crystal	symmetry	method	remark	result	expt.
Fr2LiYI6	Fm-3m	r2SCAN+rVV10	-	hull distance 0.0 meV per atom; density 5.13 g/cc; SOC-corrected formation energy -1.642 eV atom⁻¹	-
triclinic C12H12Cl3NO2	P-1, triclinic	r2SCAN+rVV10	-	hull distance 303 meV per atom; cohesive energy 4.68 eV atom⁻¹; density 1.66 g/cc	-
orthorhombic AgRhSnS4	Imma, orthorhombic	r2SCAN	-	hull distance 0.0 meV per atom; cohesive energy 3.89 eV atom⁻¹; density 5.35 g/cc; SOC-corrected formation energy -0.542 eV atom⁻¹	-
K3Ag3Bi2	R-3m	r2SCAN+rVV10	-	hull distance 6 meV per atom; cohesive energy 2.48 eV atom⁻¹; density 5.75 g/cc; SOC-corrected formation energy -0.300 eV atom⁻¹	-
orthorhombic KMnF3	Imma, orthorhombic	r2SCAN+U	-	hull distance 0.0 meV per atom; density 3.42 g/cc	KMnF3 (perovskite, Pm-3m): density = 3.395 g/cm³ (pycnometry)
Sm(OH)2Cl	Pnma	r2SCAN	4f levels left out	hull distance 0.0 meV per atom; density 4.91 g/cc	Sm(OH)2Cl (P21/m): density = 4.93 g/cm³ (single crystal, X-ray density, X-ray diffraction)
monoclinic La2MgPdO6	P21/c, monoclinic	r2SCAN	-	hull distance 0.0 meV per atom; cohesive energy 5.78 eV atom⁻¹; density 6.79 g/cc	-
triclinic MgCr2F12	P-1, triclinic	r2SCAN+U+rVV10	-	hull distance 0.0 meV per atom; density 3.36 g/cc	-
rhombohedral Bi3ScO6	R-3, rhombohedral	r2SCAN	-	hull distance 59 meV per atom; cohesive energy 4.66 eV atom⁻¹; density 7.95 g/cc; SOC-corrected formation energy -1.734 eV atom⁻¹	-
orthorhombic Sn3Br5Cl	Cmmm, orthorhombic	r2SCAN+rVV10	-	hull distance 72 meV per atom; cohesive energy 2.95 eV atom⁻¹; density 4.17 g/cc; SOC-corrected formation energy -0.817 eV atom⁻¹	-
orthorhombic Tl2NiCl3F	Immm, orthorhombic	r2SCAN+U	-	hull distance 30 meV per atom; density 5.95 g/cc; SOC-corrected formation energy -1.308 eV atom⁻¹	-
monoclinic Ga2Te2Se	Cc, monoclinic	r2SCAN+rVV10	-	hull distance 35 meV per atom; cohesive energy 3.21 eV atom⁻¹; density 5.48 g/cc; SOC-corrected formation energy -0.451 eV atom⁻¹	-